Simulation summary

[r²SCAN] MnP-type PdGe, dilute Bi dopant: enthalpy of solution of Bi = 0.90 eV, bismuth solution energy E_sol at saturation = 0.90 eV, misfit volume of Bi = 12.2 Å^3